AgSnSeF (space group P4/nmm), holes by r2SCAN + SOC (remark: The undoped crystal's own electrons and holes change the coefficient by 10 μV/K or more up to 10¹⁸ per cm³ at 900 K, and the second set's often at heavier doping and lower temperature too. Those values hang on the gap, and on giving electrons and holes the same relaxation time. r2SCAN usually makes a gap too narrow. HSE06 gives these bands a gap of 1.60 eV) => Seebeck coefficient at 600 K (doping 1e+18 per cm³) 710 μV/K, Seebeck coefficient at 600 K (doping 1e+19 per cm³) 511 μV/K, Seebeck coefficient at 600 K (doping 1e+20 per cm³) 313 μV/K, Seebeck coefficient at 600 K (doping 1e+21 per cm³) 118 μV/K
Fe2P-type Pt2Ge (space group P-62m) by r2SCAN => states at the Fermi level per eV per atom of its element (Pt 5d) 0.14, states at the Fermi level per eV per atom of its element (Ge 4s) 0.047, states at the Fermi level per eV per atom of its element (Ge 4p) 0.17
Sb contact to InGaAs₂(001) by r2SCAN with HSE06 band edges (remark: this method failed a lab check: a barrier's change between two contacts on one III–V crystal; this method failed a lab check: a barrier's change between two nitrides or other such compounds on Si or Ge) => electron barrier -0.22 eV, hole barrier 0.74 eV
Ir₃ZnIn₂ (space group P4/mmm, no. 123) by r2SCAN => energy of formation -0.2 eV per atom
Cd3TeS2 (space group Fdd2), N on S's site, site 8a at 0 0 0.64 by r2SCAN+rVV10 with HSE06 band edges (remark: further charges may be stable) => unpaired electrons (charge 0) 1, unpaired electrons (charge -1) 0.00
β-thorium tetrachloride, Nb replacing Th (Nb_Th), Δμ at the growth limit of lowest defect ΔHf by r2SCAN+rVV10 with HSE06 band edges (remark: further charges may be stable) => formation energy with Fermi level at valence band top (charge +1) -0.63 eV, formation energy with Fermi level at valence band top (charge 0) 1.47 eV, formation energy with Fermi level at valence band top (charge -1) 4.38 eV, formation energy with Fermi level at valence band top (charge -2) 8.49 eV
BaTiSi₃O₉ (space group P6̄c2, no. 188) by r2SCAN => field gradient Vzz (Ba) 15.0 ×10²¹ V/m², field gradient's asymmetry (Ba) 0.00, quadrupole coupling size (Ba) 85.6 MHz, highest NQR line (Ba) 42.8 MHz, field gradient Vzz (Ti) -0.43 ×10²¹ V/m², field gradient's asymmetry (Ti) 0.00
Li₂CaTa₂O₇ (space group Cmcm, no. 63) by r2SCAN => quadrupole coupling size (Ca) 3.00 MHz, highest NQR line (Ca) 0.632 MHz, field gradient Vzz (Ta) -15.5 ×10²¹ V/m², field gradient's asymmetry (Ta) 0.24, quadrupole coupling size (Ta) 1188 MHz, highest NQR line (Ta) 253 MHz
InAl₃AsPSb₂ (space group I2₁2₁2₁, no. 24) by MACE-MPA-0 (machine-learned potential) => shear modulus (Hill average) 27.34 GPa, Young's modulus (Hill average) 71.34 GPa, Poisson's ratio (Hill average) 0.305, Vickers hardness (empirical estimate) 4.128 GPa, longitudinal speed of sound in a polycrystal 4.839 km/s, transverse speed of sound in a polycrystal 2.565 km/s
cubic BaOsO₃ by r2SCAN => net moment 0.0 μB per atom
NaAgIn2Se4 (space group R-3m), temperature: 600, bands: hse06, carriers: holes, doping: 19 by perturbation theory (r2SCAN) => electronic permittivity, as AMSET was given it 8.7
Sr2NiN2 (space group I4/mmm) by r2SCAN => rms displacement along one axis at 0 K (Sr) 0.040 Å, rms displacement along one axis at 0 K (Ni) 0.043 Å, rms displacement along one axis at 0 K (N) 0.062 Å